We ran r2SCAN+rVV10 on P$\bar{4}$m2 HgCdTe$_2$(001) [zincblende (100)]/Imm2 SrSi$_6$N$_8$(100) and found that its work of separation (WoS) is 0.64 J/m2, its closest atomic contact across the interface is 2.05 Å and its interface dipole Δ is -0.99 eV. We ran r2SCAN+rVV10 on Fm-3m Pt(111) on Pmc21 AlInN2(010) [wurtzite (10-10)] (remark: this method failed a lab check: work of separation) and found that its work of separation (WoS) is 2.77 J/m2. When P6$_3$/mmc AuSn(10$\bar{1}$1)/C2/m HgCdO$_2$(100) is calculated with r2SCAN+rVV10 (remark: this method failed a lab check: work of separation), the work of separation (WoS) is 0.93 J/m2. When the W$_2$C(111)–Pt(111) interface is calculated with r2SCAN+rVV10 (remark: this method failed its lab check), the interfacial cleavage energy is 4.09 J/m2, the work of adhesion (lesser of the work of separation and twice the metal surface energy) is 4.09 J/m2 and the contact angle is 18 °. We ran r2SCAN+rVV10 on P4/nmm ZrSiSe(001)/P4/mmm TlAlF$_4$(001) (remark: this method failed a lab check: work of separation) and found that its work of separation (WoS) is 0.243 J/m2. We ran r2SCAN+rVV10 on Im$\bar{3}$m Li(100)/I4/mcm Fe$_2$B(001) and found that its work of separation (WoS) is 2.68 J/m2, its closest atomic contact across the interface is 2.33 Å and its CPD is -2.52 eV. We ran r2SCAN+rVV10 on Pm$\bar{3}$m ScPt$_3$(111)/P6$_3$/mmc MoS$_2$(0001) (remark: this method failed a lab check: work of separation) and found that its work of separation (WoS) is 1.21 J/m2. We ran r2SCAN+rVV10 on P6$_3$/mmc Mo$_2$GaC(0001)/Fm$\bar{3}$m Al(111), lattice match 4 and found that its work of separation (WoS) is 4.17 J/m2, its closest atomic contact across the interface is 2.56 Å and its CPD is 0.623 eV.